Cl6MnTl3 [No. 2] was studied in r2SCAN+U+rVV10, where its electron mass (at 8° from b) equals 0.69 m_e, its electron mass (at 7° from a) equals 0.93 m_e and its electron mass (normal to the ab plane) equals 5.2 m_e.
Ag2Cl8Cs3Pu [No. 12] was studied in r2SCAN+rVV10, where its electron mass (along b) equals 12 m_e and its electron mass (at 15° from [101]) equals 44 m_e.
F7FrHg3 [No. 12] was studied in r2SCAN, where its electron mass (at 15° from [10−1]) equals 0.41 m_e, its electron mass (along b) equals 0.42 m_e and its electron mass (at 3° from [101]) equals 0.46 m_e.
CsGeH [No. 11] was studied in r2SCAN+rVV10, where its electron mass (along b) equals 0.096 m_e, its electron mass (at 11° from the normal to the ab plane) equals 0.81 m_e and its electron mass (at 11° from a) equals 1.3 m_e.
Within r2SCAN, ordered Ga0.5Al0.5P [No. 160] is found to have an electron mass (in the ab plane) of 0.41 m_e and an electron mass (along c) of 0.30 m_e.
C10H14B2Cl4N2O4Pt [No. 2] was studied in r2SCAN+rVV10, where its electron mass (at 9° from [1−10]) equals 2.3 m_e, its electron mass (at 10° from the normal to the ab plane) equals 4.2 m_e and its electron mass (at 10° from [110]) equals 15 m_e.
Within r2SCAN+rVV10, KLiPbSe2 [No. 12] is found to have an electron mass (along b) of 0.19 m_e, an electron mass (at 12° from c) of 0.34 m_e and an electron mass (at 12° from the normal to the bc plane) of 0.64 m_e.
Within r2SCAN, Ca2InTaO6 [C2/m] is found to have an electron mass (at 22° from the normal to the ab plane) of 0.59 m_e, an electron mass (along b) of 0.65 m_e and an electron mass (at 2° from [10−1]) of 0.75 m_e.
Within r2SCAN, BeHgSe2 [No. 115] is found to have an electron mass (in the ab plane) of 0.11 m_e and an electron mass (along c) of 0.18 m_e.
C10H10Br2CdN2S2 [Fdd2] was studied in r2SCAN+rVV10, where its electron mass (along c) equals 3.6 m_e, its electron mass (along a) equals 4.0 m_e and its electron mass (along b) equals 22 m_e.
Within r2SCAN, Ba2ClH3 [No. 164] is found to have an electron mass (in the ab plane) of 0.71 m_e and an electron mass (along c) of 0.41 m_e.
Cs2Cu2Te4Th [No. 12] was studied in r2SCAN+rVV10, where its electron mass (along b) equals 0.38 m_e, its electron mass (along c) equals 0.46 m_e and its electron mass (normal to the bc plane) equals 3.7 m_e.
Within r2SCAN+rVV10, RbTl2LaCl6 [R3] is found to have an electron mass (in the ab plane) of 42 m_e and an electron mass (along c) of 46 m_e.
Within r2SCAN+rVV10, C13H11NO3S [No. 2] is found to have an electron mass (at 4° from a) of 20 m_e.
C15H13ClN2O3 [No. 2] was studied in r2SCAN+rVV10, where its electron mass (at 20° from [110]) equals 1.6 m_e, its electron mass (at 26° from a) equals 3.8 m_e and its electron mass (at 19° from the normal to the ab plane) equals 4.7 m_e.
Br2ISc2 [No. 12] was studied in r2SCAN+rVV10, where its electron mass (along b) equals 1.1 m_e, its electron mass (along c) equals 1.9 m_e and its electron mass (normal to the bc plane) equals 4.5 m_e.